Simulation summary

1. Ba6Te2Se3S (#12): r2SCAN+rVV10 frequency of the highest phonon mode 193 cm^-1, highest LO phonon frequency at Γ 193 cm^-1, mean phonon frequency 97 cm^-1, Debye temperature θD from the average phonon frequency 185 K, width of the largest phonon bandgap 0 cm^-1, ZPVE 17.9 meV atom⁻¹
2. stannite-type Cu2HgGeS4, point defect Mg_Cu: HSE06 hybrid DFT (remark: further charges may be stable) (1+/0) level relative to the valence band maximum 1.08 eV, (1+/0) level's depth below the conduction band minimum 0.00 eV
3. Sc4Ga3Sn (Imm2): r2SCAN meta-GGA compression modulus 81 GPa
4. CuP2Se (#61), point defect Cl_Se, optimal growth conditions for forming the defect: r2SCAN+rVV10 with HSE06 band edges (remark: further charges may be stable) defect formation energy E^f for a mid-gap Fermi level 0.78 eV
5. NiRh4CuGa2 (P4/mmm): r2SCAN meta-GGA CIELAB lightness L* 81, CIELAB a* 1, color parameter b* 3, metric chroma C*ab 3
6. CsSc17Hf5Se24S12 (P2/m): r2SCAN+rVV10 compression modulus 27 GPa
7. tungsten boride W3B2 (#127), point defect v_W^{0} (6-fold site), calculated in a cell of 30 atoms: MS0 average DOS within approximately ±0.4 eV of the Fermi level 0.406 states/eV per atom
8. Cd3AsClI2 (#6), fixed Cd3SbClI2 cell: HSE12s wavenumber of the lowest-lying optical phonon at the Brillouin zone centre (negative if imaginary) 15.94 cm^-1
9. yttrium gallium germanide YGa2Ge (#123): r2SCAN meta-GGA small-sphere absorption in water over the 400–700 nm range 10 μm²/μm³, small-sphere absorption in water over the 700–1350 nm range 2.9 μm²/μm³
10. Na2CoSi4O10 (#2): r2SCAN+U fully spin-polarised energy range at the top of the valence band 0.28 eV, width of the fully spin-polarized energy window above the CBM 0.05 eV
11. titanium cobalt nitride Ti3CoN (#63): r2SCAN meta-GGA D(EF) 0.43 per eV per atom
12. lanthanum zinc tin sulfide La2ZnSnS5 (#36), p-type carriers: r2SCAN+SOC (remark: The undoped crystal's own electrons and holes change the coefficient by 10 μV/K or more up to 10¹⁹ per cm³ at 900 K, and the second set's often at heavier doping and lower temperature too. Those values hang on the gap, and on giving electrons and holes the same relaxation time. r2SCAN usually makes a gap too narrow. HSE06 gives these bands a gap of 1.09 eV) maximum PF/τ at room temperature 8.4 ×10¹⁰ W/(m K² s), maximum PF/τ at 600 K 21 ×10¹⁰ W/(m K² s), maximum PF/τ at 900 K 28 ×10¹⁰ W/(m K² s)